According to DFT-PBEsol, Fr2CuAgTiTe4 in C222 has a directional harmonic mean hole mass ⟨1/mh*⟩⁻¹ of 0.880 m_0, a VRH shear modulus G of 14.16 GPa, an E_Hill of 35.47 GPa, a maximum zone-centre vibrational frequency of the computational cell of 282.9 cm^-1, a ΔH_mix relative to Fr2Cu2TiTe4 (C222) and Fr2Ag2TiTe4 (C222) of -0.091 meV/atom and a Poisson's ratio (Voigt–Reuss–Hill average) of 0.253.

At the r²SCAN+U+rVV10 and HSE06 level, NH4FePO4·H2O in Pc shows a high-frequency dielectric constant of 2.62, an ionic contribution to the dielectric constant of 4.64, a RI of 1.62, a refractive index anisotropy (Δn) of 0.050, an electronic zero-frequency reflectivity R(0) of 0.056 and a clamped-ion polarisability of 9.88 Å³ per formula unit.

According to DFT-PBEsol, La2Co4Ge3As in Amm2 has a lowest optical phonon frequency at Γ (imaginary shown as negative) of 89.03 cm^-1.

According to r²SCAN+U, RbPu2Cl7 in Cmmm has an E_form of -2.40 eV/atom.